DFT results

Crystal	Space group	Theory	Result
Ga<sub>5</sub>PAs<sub>4</sub>	I-4m2	PET-OMAD-S+D3(BJ) (machine-learned potential)	volume of the unit cell 429.6 Å³; number of formula units Z 2
ZnAl<sub>2</sub>SiAs<sub>4</sub>	Pmn2<sub>1</sub>	HSE	conventional cell volume (Z = 2) 357.1 Å³